First-principles data

Q: What does r2SCAN+rVV10 give for C9H11N3O2S (space group P-1)?
A: The conduction-band effective mass is 2.10 m_0.

Task: estimate the HSE06 with spin–orbit coupling result for negative charge carriers (e⁻) in SiS2-type BeI2.
Answer: maximum power factor per unit relaxation time (PF/τ) at room temperature 7.0 ×10¹⁰ W/(m K² s), maximum power factor per unit relaxation time (PF/τ) at 600 K 18 ×10¹⁰ W/(m K² s) and maximum power factor per unit relaxation time (PF/τ) at 900 K 35 ×10¹⁰ W/(m K² s)

Task: estimate the DFT-PBEsol result for intermetallic Sc4PdPt2Ga (space group R-3m) (-1.5% uniaxial strain along [0001]).
Answer: DOS within ~0.2 eV of EF 0.615 states/eV per atom, strain-induced change in total energy 2.088 meV atom⁻¹ and uniaxial stress (+ tensile, − compressive) -2.472 GPa

Q: What does r2SCAN with HSE06 band edges give for a Zr atom occupying a La lattice site in double perovskite La2MgGeO6?
A: The number of singly occupied orbitals in the +1 charge state is 0.00, the number of singly occupied orbitals in the 0 charge state is 1, the number of singly occupied orbitals in the -1 charge state is 0.00, the number of singly occupied orbitals in the -2 charge state is 1 and the number of singly occupied orbitals in the -3 charge state is 0.00.